Simulation summary

La₄Ni₆Pt₂SiGe₇ (I4̄2m); SevenNet-0 (machine-learned potential); elastic tensor component C44: 28.67 GPa; ν_VRH: 0.387
Mo₅Mn₃ (P4/mmm); PET-OMat-S (machine-learned potential); elastic tensor component C44: 50.49 GPa; ν_VRH: 0.346; polycrystalline P-wave velocity: 5.002 km/s; transverse elastic wave velocity in the polycrystal: 2.425 km/s; θ_D from the mean sound velocity: 335.7 K
BeCu2GeTe4 (I-4); PET-OMat-S (machine-learned potential); elastic tensor component C44: 34.15 GPa; ν_VRH: 0.288; polycrystalline P-wave velocity: 3.857 km/s; transverse elastic wave velocity in the polycrystal: 2.104 km/s; θ_D from the mean sound velocity: 235.4 K
MgSrCu₂ (P6₃/mmc); PET-OMAD-S (machine-learned potential); elastic tensor component C44: 12.89 GPa; ν_VRH: 0.301; polycrystalline P-wave velocity: 3.733 km/s; transverse elastic wave velocity in the polycrystal: 1.993 km/s; θ_D from the mean sound velocity: 235.3 K